compound, space group, functional, result
InGaAlP₃, I4mm, PET-MAD-S 1.6 (machine-learned potential), shear modulus (Hill average) 45.58 GPa; Young's modulus (Hill average) 115.2 GPa; elastic constant C11 165.6 GPa; elastic constant C12 70.86 GPa; elastic constant C13 36.31 GPa; elastic constant C33 129.1 GPa
AgCd₂GaS₄, I4̄2m, PET-MAD-S 1.6+D3(BJ) (machine-learned potential), shear modulus (Hill average) 17.06 GPa; Young's modulus (Hill average) 47.02 GPa; elastic constant C11 81.03 GPa; elastic constant C12 58.16 GPa; elastic constant C13 57.53 GPa; elastic constant C33 71.04 GPa
ordered In₀.₂₅Ga₀.₂₅Al₀.₅P₀.₅Sb₀.₅, Pm, PBEsol, shear modulus (Hill average) 32.07 GPa; Young's modulus (Hill average) 82.16 GPa; highest zone-centre vibration of the computed cell 431.4 cm⁻¹; energy of mixing from GaAlPSb and InAlPSb in the Pmc21 structure 9.481 meV/atom; Poisson's ratio (Hill average) 0.281; Vickers hardness (empirical estimate) 4.843 GPa
CuCdAlTe₃, Cm, PET-MAD-S 1.6 (machine-learned potential), shear modulus (Hill average) 18.66 GPa; Young's modulus (Hill average) 49.45 GPa; Poisson's ratio (Hill average) 0.325; longitudinal speed of sound in a polycrystal 3.638 km/s; transverse speed of sound in a polycrystal 1.851 km/s; elastic Debye temperature 199.3 K
Bi3O4Cl, P4/mmm, r²SCAN, shear modulus (Hill average) 32.78 GPa; Young's modulus (Hill average) 85.36 GPa; elastic constant C11 155.4 GPa; elastic constant C12 86.93 GPa; elastic constant C13 32.71 GPa
ordered Ag₂CdSiSe₀.₅S₃.₅, Pm, PET-OMat-S (machine-learned potential), shear modulus (Hill average) 16.55 GPa; Young's modulus (Hill average) 44.98 GPa; highest zone-centre vibration of the computed cell 486.5 cm⁻¹; energy of mixing from Ag2CdSiS4 and Ag2CdSiSe4 in the Pmn21 structure 3.578 meV/atom; Poisson's ratio (Hill average) 0.359; longitudinal speed of sound in a polycrystal 4.074 km/s
Rh7Au2, P-31m, SevenNet-l3i5 (machine-learned potential), shear modulus (Hill average) 60.10 GPa; Young's modulus (Hill average) 165.1 GPa; elastic constant C11 329.9 GPa; elastic constant C12 188.0 GPa; elastic constant C13 152.7 GPa; elastic constant C33 309.9 GPa
SrBe₂P₂, I4/mmm, PBEsol, shear modulus (Hill average) 42.19 GPa; Young's modulus (Hill average) 106.6 GPa; elastic constant C11 183.6 GPa; elastic constant C12 13.08 GPa; elastic constant C13 38.95 GPa